When SrTi2F10 (C2/c, #15) is calculated with DFT (r2SCAN), the bulk over shear modulus is 2.29, the longitudinal sound speed is 4.84 km/s, the transverse sound speed is 2.54 km/s, the mean sound speed is 2.84 km/s, the Debye temperature is 361 K and the minimum lattice thermal conductivity is 1.0 W/(m K).